Computed values

formula & symmetry & theory & undoped conductivity over relaxation time (900 K) [×10¹⁸ per Ω m s] \\
\hline
YCuSnS₃ & P2₁/m & r²SCAN+SOC & 0.00074 \\